Calculated properties

When Rb2NaFeOF5 [I4mm] is calculated with r²SCAN+U, the energy above the hull (EAH) is 84 meV atom⁻¹ and the calculated density is 4.05 g/cm³.

When Hf1 Pb1 Rb2 S4 [No. 15] is calculated with r²SCAN+rVV10, the energy above the hull (EAH) is 0.0 meV atom⁻¹, the atomization energy per atom is 4.45 eV per atom, the calculated density is 5.36 g/cm³ and the ΔHf (incl. SOC) is -1.446 eV per atom.